DFT results

formula & symmetry & functional & result & observed \\
\hline
LaC2 & C2/c & r²SCAN & energy above the convex hull 0.0 meV per atom; cohesive energy per atom 6.71 eV atom⁻¹; DOS(E$_{F}$) 0.28 per eV per atom; bare Sommerfeld coefficient 2.01 mJ/(mol K²); mass per unit volume 5.22 g/cm^3 & LaC2 (tetragonal, I4/mmm): density = 5.25 g/cm³ \\
CoPdPt$_{4}$ & P4/mmm, No. 123 & r²SCAN & energy above the convex hull 29 meV per atom; cohesive energy per atom 5.34 eV atom⁻¹; DOS(E$_{F}$) 1.07 per eV per atom; bare Sommerfeld coefficient 15.06 mJ/(mol K²); mass per unit volume 17.95 g/cm^3; DFT+SOC formation energy -0.074 eV atom⁻¹ & - \\
C$_{4}$H$_{6}$ClLiN$_{2}$ & Pca2$_{1}$, No. 29 & r2SCAN+rVV10 & heat capacity at constant volume (50 K) 62 J/(mol K); heat capacity at constant volume (100 K) 105 J/(mol K); heat capacity at constant volume (200 K) 148 J/(mol K); heat capacity at constant volume (298 K) 175 J/(mol K); heat capacity at constant volume (600 K) 232 J/(mol K); heat capacity at constant volume (1000 K) 277 J/(mol K) & - \\
Co2IrAl3 & P4/mmm & r²SCAN & energy above the convex hull 17 meV per atom; cohesive energy per atom 5.27 eV atom⁻¹; DOS(E$_{F}$) 0.21 per eV per atom; bare Sommerfeld coefficient 3.00 mJ/(mol K²); mass per unit volume 8.94 g/cm^3; DFT+SOC formation energy -0.698 eV atom⁻¹ & - \\